Simulation summary

Ga$_2$InNi$_9$ [P4/mmm]
functional: r²SCAN
unit cell volume: 139.2 Å³
number of atoms in the cell: 12

Rb$_4$N$_8$S$_2$ [Pmm2]
functional: r2SCAN+rVV10
unit cell volume (14 atoms): 317.9 Å³

SrGa4Ge3 [P4/mmm]
functional: r²SCAN
unit cell volume: 173.6 Å³
number of formula units Z: 1

SnInLaGe [Pmmm]
functional: r²SCAN
unit cell volume: 101.9 Å³
number of atoms in the cell: 4